At the r2SCAN level, Zn2RhF8 (#12) shows a hole band mass in a direction inclined at 19° to [100] of 9.0 m0, a hole effective mass m_h* at 19° from the (001) normal of 9.9 m0 and a hole effective mass along b of 13 m0.

According to r²SCAN+rVV10, Ca2SI2 (#166) has a valence-band hole effective mass within the ab plane of 0.81 m0 and a hole effective mass along c of 2.4 m0.